Simulation summary

* Y6Ge2PS3 [C2/m]: r2SCAN energy above the hull (EAH) 15 meV/atom, E_coh per atom 5.58 eV/atom, electronic density of states at the Fermi level N(EF) 0.18 per eV per atom, bare Sommerfeld coefficient 5.0 mJ/(mol K²), ρ 4.82 g/cm³
* 3R-NbS2, [11-20], [1-100] shear strain component = +1.5%: PBEsol+DMFT Sommerfeld coefficient γ 7.482 mJ/(mol K²) [observed: unstrained NbS2 (phase not stated): Sommerfeld coefficient = 10.71 mJ/(mol K²)]
* Sc6Ru5Ga [Immm]: r2SCAN energy above the hull (EAH) 0.0 meV/atom, E_coh per atom 5.52 eV/atom, electronic density of states at the Fermi level N(EF) 0.36 per eV per atom, bare Sommerfeld coefficient 10.2 mJ/(mol K²), ρ 7.04 g/cm³
* CaMgTe2 [R-3m]: r2SCAN lowest zone-center optical phonon frequency (negative if imaginary) 80.28 cm^-1, orientation-averaged linear thermal expansion coefficient αL(300 K) 17.14 10⁻⁶/K, linear thermal expansivity normal to the c-axis at 300 K 17.91 10⁻⁶/K, c-axis coefficient of thermal expansion (CTE) at 300 K 15.60 10⁻⁶/K, Grüneisen parameter at 300 K 1.692, Cp(300 K) 98.88 J/(mol K)
* HgZnTe2 [I-42d]: r²SCAN+rVV10 CV at 50 K 51.6 J/(mol K), CV at 100 K 80.0 J/(mol K), CV at 200 K 94.0 J/(mol K), CV at 298 K 97.2 J/(mol K), CV at 600 K 99.2 J/(mol K), CV at 1000 K 99.6 J/(mol K)
* Sc3Pd2 [P4/mbm], (100) surface, 7.3 Å film: PBEsol+DMFT Sommerfeld coefficient γ 20.085 mJ/(mol K²)
* Y3InS [Cmcm]: r²SCAN+rVV10 energy above the hull (EAH) 0.0 meV/atom, E_coh per atom 5.01 eV/atom, electronic density of states at the Fermi level N(EF) 0.52 per eV per atom, bare Sommerfeld coefficient 6.10 mJ/(mol K²), ρ 5.24 g/cm³
* FeCo8 [I4/mmm]: r2SCAN energy above the hull (EAH) 44 meV/atom, E_coh per atom 4.73 eV/atom, electronic density of states at the Fermi level N(EF) 0.72 per eV per atom, bare Sommerfeld coefficient 15.21 mJ/(mol K²), ρ 8.88 g/cm³
* RuCoNi2 [Imm2], -0.75% uniaxial strain along [001]: PBEsol+DMFT Sommerfeld coefficient γ 28.664 mJ/(mol K²)
* Ca2RhB [R3m]: r²SCAN+rVV10 energy above the hull (EAH) 69 meV/atom, E_coh per atom 4.50 eV/atom, electronic density of states at the Fermi level N(EF) 0.54 per eV per atom, bare Sommerfeld coefficient 5.08 mJ/(mol K²), ρ 3.60 g/cm³
* PaOICl [R3m]: r²SCAN+rVV10 energy above the hull (EAH) 18 meV/atom, E_coh per atom 5.66 eV/atom, electronic density of states at the Fermi level N(EF) 0.05 per eV per atom, bare Sommerfeld coefficient 0.48 mJ/(mol K²), ρ 7.01 g/cm³, ΔEf with SOC -2.547 eV/atom
* MnFe5 [P63mc]: r²SCAN, harmonic upper edge divided by lower edge of the lowest-frequency gap in the r2SCAN phonon spectrum (set to 1 without a gap) 1, zero-point energy EZP from r2SCAN phonons 38.5 meV/atom, S_vib(298 K, r2SCAN) 167.4 J/(mol K)
* Y2Ru5AlSi2 [P4/mbm]: r2SCAN energy above the hull (EAH) 29 meV/atom, E_coh per atom 5.96 eV/atom, electronic density of states at the Fermi level N(EF) 0.57 per eV per atom, bare Sommerfeld coefficient 13.4 mJ/(mol K²), ρ 8.07 g/cm³
* VW4Si10 [I4/mmm]: r2SCAN energy above the hull (EAH) 10 meV/atom, E_coh per atom 5.88 eV/atom, electronic density of states at the Fermi level N(EF) 0.18 per eV per atom, bare Sommerfeld coefficient 6.5 mJ/(mol K²), ρ 8.92 g/cm³, ΔEf with SOC -0.314 eV/atom
* Sc4Ni2IrZn [R-3m]: r2SCAN energy above the hull (EAH) 11 meV/atom, E_coh per atom 4.88 eV/atom, electronic density of states at the Fermi level N(EF) 0.59 per eV per atom, bare Sommerfeld coefficient 11.20 mJ/(mol K²), ρ 6.94 g/cm³, ΔEf with SOC -0.620 eV/atom
* orthorhombic Al2Mo3O12: r²SCAN, harmonic, at constant volume harmonic heat capacity CV at 298 K (r2SCAN) 298 J/(mol K)
* MoPt2 [I4/mmm]: PBEsol+DMFT Sommerfeld coefficient γ 5.400 mJ/(mol K²)
* HfO2 [P42/nmc], at 7.5 GPa: r2SCAN entropy S at T = 298.15 K 56.79 J/(mol K) [observed: HfO2 (phase not stated) at ambient pressure: standard entropy = 59.3 J/(mol K) (298 K)]
* Ba7In3N2 [Cmmm]: r2SCAN energy above the hull (EAH) 35 meV/atom, E_coh per atom 3.15 eV/atom, electronic density of states at the Fermi level N(EF) 0.42 per eV per atom, bare Sommerfeld coefficient 11.9 mJ/(mol K²), ρ 5.27 g/cm³
* Ag8Zn [I4/mmm]: r2SCAN energy above the hull (EAH) 34 meV/atom, E_coh per atom 2.69 eV/atom, electronic density of states at the Fermi level N(EF) 0.26 per eV per atom, bare Sommerfeld coefficient 5.58 mJ/(mol K²), ρ 10.08 g/cm³
* MgCoB4 [Cmmm]: a learned potential, harmonic, on a structure that the potential relaxed and DFT didn't ω_upper/ω_lower of the lowest phonon gap (MLIP, 1 if none) 1, EZP (ML potential) 94.3 meV/atom, vibrational contribution to the entropy at T = 298 K (ML potential) 71.4 J/(mol K)
* GaGeS [R-3m]: r²SCAN+rVV10 CV at 50 K 18.3 J/(mol K), CV at 100 K 39.3 J/(mol K), CV at 200 K 61.2 J/(mol K), CV at 298 K 68.1 J/(mol K), CV at 600 K 72.9 J/(mol K), CV at 1000 K 74.1 J/(mol K)
* LaCuAgZn3 [P-6m2]: r2SCAN energy above the hull (EAH) 16 meV/atom, E_coh per atom 2.81 eV/atom, electronic density of states at the Fermi level N(EF) 0.49 per eV per atom, bare Sommerfeld coefficient 6.90 mJ/(mol K²), ρ 7.76 g/cm³
* orthorhombic Cu2MnGeS4: r2SCAN lattice vibrational entropy at 50 K 27.2 J/(mol K), lattice vibrational entropy at 100 K 80.8 J/(mol K), lattice vibrational entropy at 200 K 174.4 J/(mol K), lattice vibrational entropy at 298 K 243.2 J/(mol K), lattice vibrational entropy at 600 K 375.2 J/(mol K), lattice vibrational entropy at 1000 K 475.2 J/(mol K)